crystal & symmetry & functional & result \\
\hline
Ag2HOCl & P4mm & optB88-vdW & cell volume V (5 atoms) 76.46 Å³ \\
B2 TiAu & Pm-3m & AM05 & volume of the conventional unit cell 33.19 Å³; number of formula units Z 1 \\